| Crystal | Symmetry | Functional | Remark | B/G ratio | Longitudinal sound velocity [km s⁻¹] | v_t [km s⁻¹] | v_m [km s⁻¹] | Characteristic Debye temperature Θ [K] | Lower limit of lattice thermal conductivity [W/m·K] |
|---|---|---|---|---|---|---|---|---|---|
| La10Sn3Te3 | P-62m | r²SCAN | metallic, and in good metals electrons carry most of the heat | 1.87 | 3.68 | 2.06 | 2.29 | 212 | 0.42 |
| TbCuB5O10 | Ibam | r²SCAN | - | 2.19 | 7.20 | 3.84 | 4.28 | 594 | 1.8 |
| LaRuC2 | Cmcm, #63 | r²SCAN | metallic, and in good metals electrons carry most of the heat | 1.96 | 5.91 | 3.26 | 3.63 | 445 | 1.2 |
| SrMgPt | Pnma, #62 | r²SCAN | metallic, and in good metals electrons carry most of the heat | 2.09 | 3.62 | 1.95 | 2.18 | 225 | 0.50 |
| SrIrAl11 | C2/m, #12 | r²SCAN | metallic, and in good metals electrons carry most of the heat | 1.88 | 5.97 | 3.33 | 3.71 | 427 | 1.0 |
| PrCo12B6 | R-3m | r²SCAN | metallic, and in good metals electrons carry most of the heat | 1.74 | 6.83 | 3.90 | 4.33 | 600 | 1.8 |
| Np2Mo3Si4 | P21/c | r²SCAN | metallic, and in good metals electrons carry most of the heat | 1.67 | 5.44 | 3.14 | 3.49 | 404 | 0.99 |
| Ta6Zn7 | R-3m, #166 | r²SCAN | metallic, and in good metals electrons carry most of the heat | 1.61 | 5.04 | 2.94 | 3.26 | 392 | 0.99 |
| yttrium oxycarbonate | Ama2, #40 | r²SCAN | - | 2.46 | 6.80 | 3.49 | 3.91 | 506 | 1.5 |
| Ni3Ti2Te3O16 | Cm | r²SCAN+U | - | 1.80 | 5.66 | 3.20 | 3.56 | 462 | 1.3 |
| BaAgRhF6 | P312, #149 | r²SCAN | - | 4.61 | 3.75 | 1.54 | 1.74 | 200 | 0.56 |
| Sc7S | Cmcm, #63 | r²SCAN | metallic, and in good metals electrons carry most of the heat | 1.66 | 6.04 | 3.49 | 3.87 | 408 | 0.91 |